First-principles data

Q: What does r2SCAN give for hexagonal CsAlSi (P-6m2)?
A: The cell volume (Z = 1) is 98.06 Å³ and the volume per atom is 32.69 Å³.

Q: What does PBEsol give for rhombohedral CdAsP (R3m)?
A: The cell volume (hexagonal axes) is 180.5 Å³, the number of atoms in the cell is 9 and the volume per atom is 20.05 Å³.